DFT results

* Hg₂GeF₆ (R3m, No. 160): r2SCAN meta-GGA net magnetization 0.00 Bohr magnetons per atom
* Hf₃N₂S (P6̄m2, No. 187): r2SCAN meta-GGA net magnetization 0.00 Bohr magnetons per atom
* Sr₂MnSiF₂ (P6₃/mmc, No. 194): r2SCAN meta-GGA net magnetization 0.00 Bohr magnetons per atom
* CuTiSe₂ (P3m1, No. 156): r2SCAN meta-GGA (remark: the magnetic order is undecided) net magnetization 0.25 Bohr magnetons per atom